Calculated properties

1. Ba2P2TeO9 (space group P-1): DFT-r2SCAN band center of the strongest IR absorption 816 cm⁻¹, maximum IR mode intensity 1331 km/mol, total infrared absorption intensity 10508 km/mol, highest polar longitudinal optical phonon frequency 1173 cm⁻¹
2. alpha-Al2O3 (space group R-3c), F on O's site: DFT-HSE06 net spin magnetic moment ms at defect charge +1 0 μB, net spin magnetic moment ms at defect charge -1 0 μB
3. sodium palladium hydride NaPd3H2 (space group Cmmm): DFT-r2SCAN L* value 76, a* coordinate in CIELAB color space 0.00, CIE 1976 b* coordinate 7, C*ab 7
4. Ga4TeSe3 (space group Pm): rev-vdW-DF2 cell volume per atom 26.4 Å3/atom